Simulation summary

marcasite ruthenium diphosphide; r2SCAN+rVV10; total magnetic moment per formula unit 0.00 μB
Tb2ThNi2 (P4/mbm); r2SCAN meta-GGA (remark: 4f moments left out); net moment 0.00 μB/formula unit
BaAgP (P63/mmc); BEEF-vdW; net magnetic moment 0.00 μB per formula unit
Hf₂Fe₃Co (P6₃/mmc, No. 194); revTPSS; total spin moment per formula unit 5.75 μB
Nb2PdSe6 (P21/c); r2SCAN+rVV10; total magnetic moment per formula unit 0.00 μB
RbBi2CuTe4 (Cmcm); r2SCAN+rVV10; M_tot 0.00 μB per formula unit
Pd2CuAg (P4/mmm); r2SCAN meta-GGA; net moment 0.00 μB/formula unit
Ni₅O₈ (C2/m, No. 12); HSE06 hybrid DFT (remark: not the ground state); magnetic moment 4.00 μB/formula unit
Sr₂AlRhO₆ (P6₃mc, No. 186); r2SCAN meta-GGA; total spin moment per formula unit 2.0 μB
potassium bismuth double tungstate (C2/c, No. 15); r2SCAN meta-GGA; net moment per formula unit 0.00 μB
Hg₂ZnF₆ (Cmce, No. 64); r2SCAN meta-GGA; net magnetic moment 0.00 μB/formula unit
manganic oxide (R3̄, No. 148); HSE06 hybrid DFT; total spin moment 0.00 μB/formula unit
cesium trichlorochromate(II) (C2/m, No. 12); r2SCAN meta-GGA (remark: not the ground state); M_tot 4.0 μB per formula unit
SrZnPF (P4/nmm, No. 129); HSE06 hybrid DFT; magnetic moment per formula unit 0.00 μB
Sc₂ZrTiCu₈ (I4/mmm, No. 139); DFT (PBEsol) (remark: another spin order may be lower); total spin moment 0.68 μB/formula unit
Pd₂CdIn (Fm3̄m, No. 225); r2SCAN meta-GGA; net moment per formula unit 0.00 μB
Al2SnTe4 (I4); r2SCAN meta-GGA; total magnetic moment 0.00 μB per formula unit
Tm₂Au₂In (P4/mbm, No. 127); DFT (PBEsol) (remark: other calculations of this phase find no net moment); total magnetization per formula unit 2.65 μB
Rb4V3F10 (I4/mmm); r2SCAN+U; net moment per formula unit 0.00 μB
CrFe₅Tl₂ (I4/mmm, No. 139); rVV10 (remark: another spin order may be lower); magnetic moment 10.59 μB/formula unit
Mn4GeS8 (R-3m); r2SCAN meta-GGA; total magnetic moment 14.02 μB per formula unit
CuNi (P6̄m2, No. 187); DFT (PBE) (remark: doubtful); magnetic moment 0.16 μB per formula unit
NbMoBeB₂ (Cmcm, No. 63); r2SCAN meta-GGA; total magnetization per formula unit 0.00 μB
B2 FeCo (Pm3̄m, No. 221); r2SCAN meta-GGA; magnetic moment 4.82 μB per formula unit